optPBE-vdW predicts that CTa$_{2}$Zr in No. 65 (+1% equibiaxial strain in (001)) has a lowest zone-center optical phonon frequency (negative if imaginary) of 106.2 cm^-1.
r2SCAN+rVV10 predicts that a self-trapped electron in CdZn3Se4 in Amm2 (remark: no self-trapped carrier was found) has a polaron binding energy of 0.00 eV.
r²SCAN gives PtSb$_{2}$Sc$_{6}$ in No. 189 a plasma frequency ω$_{p}$ of 2.20 eV, a square root of the mean-square Fermi velocity of 2.50 ×10⁵ m/s, a product of resistivity and mean free path of 26.7 ×10⁻¹⁶ Ω m², a lowest free-carrier plasma energy of 1.51 eV, a maximum plasma energy ħω_p of 3.15 eV and a ρλ product along the best axis of 13.4 ×10⁻¹⁶ Ω m².
r²SCAN predicts that GaLuO$_{3}$ in No. 185 (T/K = 300) has a lattice thermal conductivity along the a axis of 14 W/(m K), a b-direction phonon thermal conductivity k$_{ph}$ of 14 W/(m K) and a κ$_{ph}$ ∥ c of 17 W/(m K).
PBE0@PBE predicts that In2GaAlO6 in Cm (-0.5% biaxial strain in the (010) plane) has a computed band-gap energy of 4.13 eV.
GGA-PBEsol predicts that tetragonal molybdenum monoboride (-3% axial strain in the [001] direction) has a DOS within ~0.2 eV of E$_{F}$ of 0.327 states/eV per atom, a strain-induced change in total energy of 14.86 meV/atom and a σ$_{uniaxial}$ (tensile > 0) of -15.74 GPa.
PBEsol against the same mixture relaxed again predicts that CoFe$_{4}$Nb$_{2}$Zr in No. 160 (compare: mixture) has a PBEsol energy relative to the mixture of competing phases of -41 meV/atom.
r²SCAN gives Al$_{2}$CoIr$_{2}$MnZr$_{2}$ in No. 115 a ⟨q$_{Bader}$⟩(Zr) of 1.57 e, a ⟨q$_{Bader}$⟩(Mn) of 0.09 e, a ⟨q$_{Bader}$⟩(Co) of -0.52 e, a ⟨q$_{Bader}$⟩(Ir) of -2.88 e and a ⟨q$_{Bader}$⟩(Al) of 1.52 e.
r2SCAN+rVV10 shifted to the HSE06 gap gives C14H15N5O6 in Pc a computed energy difference ΔE (absorption onset minus band gap) of 0.09 eV, a direct absorption onset at α = 10 μm⁻¹ of 2.70 eV, an α$_{dir}$(589 nm) of 0.00 per μm and an ideal solar cell efficiency for a 0.5 μm thick absorber with direct absorption only of 7.8 %.
HSE gives the As$_{\mathrm{Si}}$–B$_{\mathrm{Si}}$ center in 4H-carborundum in No. 186 (remark: shallow levels aren't counted) a sole stable charge state q of 0 e.
PBE0 gives the F$_{\mathrm{O}}$ defect in zircon (ZrSiO$_{4}$) (remark: the host may rearrange around F_O(-1)) a (+1/-1) level relative to the valence band maximum of 5.81 eV.
r²SCAN gives CSb$_{2}$Sc$_{6}$ in No. 225 a stiffness coefficient c$_{11}$ of 116 GPa, a stiffness coefficient c$_{12}$ of 66.0 GPa and a stiffness coefficient c$_{44}$ of 61.8 GPa.